{"compound": "AgF2H", "space_group": "R-3m, #166", "method": "r2SCAN", "unit-cell volume (hexagonal axes) [Å³]": 166.7, "number of atoms in the cell": 12}
{"compound": "Ta12OsRu3", "space_group": "I4/mmm, #139", "method": "PET-OMat-S (machine-learned potential)", "unit cell volume [Å³]": 547.6, "number of atoms in the cell": 32}
{"compound": "zincblende cadmium(II) selenide", "space_group": "F-43m, #216", "method": "MS2", "unit cell volume [Å³]": 228.3, "number of formula units Z": 4}
{"compound": "GaB2N2P", "space_group": "P3m1, #156", "method": "PET-OMat-S (machine-learned potential)", "volume of the conventional unit cell (Z = 1) [Å³]": 59.28, "volume per atom [Å³]": 9.879}
{"compound": "CeThO4", "space_group": "I41/amd", "method": "HSE06", "cell volume (Z = 4) [Å³]": 331.0}
{"compound": "Ba4Ag2O", "space_group": "I4/mmm, #139", "method": "r2SCAN", "volume of the conventional unit cell (14 atoms) [Å³]": 494.3}
{"compound": "SnGe4C7", "space_group": "P3m1, #156", "method": "optB86b-vdW", "unit cell volume (Z = 1) [Å³]": 140.8}
{"compound": "ScTiCu", "space_group": "P4/nmm", "method": "HSE06", "unit cell volume [Å³]": 105.2, "number of formula units Z": 2, "volume per atom [Å³]": 17.53}
{"compound": "HfPdGa", "space_group": "P63/mmc", "method": "r2SCAN", "unit cell volume [Å³]": 100.7, "number of atoms in the cell": 6, "volume per atom [Å³]": 16.79}
{"compound": "Ba5FeCr2O8", "space_group": "Pmmm, #47", "method": "r2SCAN+U", "unit cell volume (Z = 1) [Å³]": 271.8}
{"compound": "Pd2SeS", "space_group": "C2/c, #15", "method": "r2SCAN+rVV10", "cell volume V (96 atoms) [Å³]": 1774}
{"compound": "BaCaZr2O6", "space_group": "P4/mmm, #123", "method": "MACE-MPA-0 (machine-learned potential)", "unit cell volume [Å³]": 149.0, "number of formula units Z": 1}
{"compound": "Mo12NiAl3", "space_group": "Pmmm, #47", "method": "r2SCAN", "cell volume (16 atoms) [Å³]": 239.0, "volume per atom [Å³]": 14.94}
{"compound": "MgFe3As2", "space_group": "P4mm, #99", "method": "r2SCAN", "volume of the conventional unit cell [Å³]": 90.84, "number of atoms in the cell": 6}
{"compound": "Mn5Fe7Co2Ge2", "space_group": "Pm, #6", "method": "MACE-MPA-0 (machine-learned potential)", "unit cell volume (Z = 1) [Å³]": 189.5}
{"compound": "Ga7SbAs8", "space_group": "Pm", "method": "MACE-MPA-0 (machine-learned potential)", "cell volume V (16 atoms) [Å³]": 392.9}
{"compound": "Cu3NiAl8", "space_group": "Pm-3m, #221", "method": "LDA", "unit-cell volume [Å³]": 181.1, "number of atoms in the cell": 12}
{"compound": "IrCu", "space_group": "I41/amd", "method": "MS-B86bl", "unit-cell volume (Z = 4) [Å³]": 102.5}
{"compound": "CsCl-type TiFe", "method": "r2SCAN+D3", "unit cell volume (Z = 1) [Å³]": 24.96}
{"compound": "Cd3PBrI2", "space_group": "Pm", "method": "r2SCAN", "cell volume [Å³]": 248.7, "number of atoms in the cell": 7}
{"compound": "As4O2SeS3", "space_group": "Cm, #8", "method": "r2SCAN+D3(BJ)", "unit cell volume (Z = 2) [Å³]": 389.4}
{"compound": "La12Zn3Al", "space_group": "P4/mmm, #123", "method": "r2SCAN+SOC", "cell volume [Å³]": 487.6, "number of atoms in the cell": 16, "volume per atom [Å³]": 30.48}
{"compound": "SrEuPt2Ge6", "space_group": "Amm2, #38", "method": "PET-OMat-S (machine-learned potential)", "cell volume (20 atoms) [Å³]": 417.0}
{"compound": "magnesium germanium nitride (MgGeN2)", "space_group": "R3m, #160", "method": "r2SCAN", "conventional cell volume (hexagonal axes) [Å³]": 143.1, "number of atoms in the cell": 12}